Simulation summary

r2SCAN+rVV10 gives Cs2Pd3Se4 [Fmmm] a unit cell volume (36 atoms) of 1015 Å³.
MACE-MPA-0 (machine-learned potential) gives MnCoAs₂ [No. 31] a volume of the conventional unit cell (Z = 2) of 114.1 Å³ and a volume per atom of 14.27 Å³.
r2SCAN meta-GGA predicts that V₂ZnO₆ [No. 2] has a conventional cell volume of 300.8 Å³ and a number of formula units Z of 3.
SevenNet-l3i5 (machine-learned potential) predicts that BaSiTeO₆ [No. 188] has a unit-cell volume of 259.3 Å³ and a number of atoms in the cell of 18.
DFT (PBEsol) gives ordered Si₀.₅Sn₀.₅ [No. 186] a conventional cell volume of 107.5 Å³ and a number of atoms in the cell of 4.
MACE-MPA-0 (machine-learned potential) gives InAuNi₂Sb [No. 156] a conventional cell volume of 87.34 Å³ and a number of formula units Z of 1.
r2SCAN meta-GGA predicts that AuAg₃Mg₄Sb₄ [No. 120] has a conventional cell volume (Z = 4) of 1074 Å³.
HSE06 hybrid DFT predicts that Al₂Ag₄Y₃ [No. 12] has a volume of the unit cell of 396.6 Å³ and a number of formula units Z of 2.
PBE+U gives CrSbO₃ [No. 161] a cell volume V (hexagonal axes) of 385.5 Å³ and a number of formula units Z of 6.
r2SCAN meta-GGA predicts that RuCuAg₂Co₂ [No. 12] has a unit-cell volume of 335.7 Å³ and a number of atoms in the cell of 24.
r2SCAN meta-GGA predicts that Mn2CoIr [P4/mmm] has a unit cell volume of 52.12 Å³ and a number of atoms in the cell of 4.
DFT-LDA predicts that Si₂S₃O [No. 5] has a conventional cell volume of 231.4 Å³, a number of formula units Z of 2 and a volume per atom of 19.29 Å³.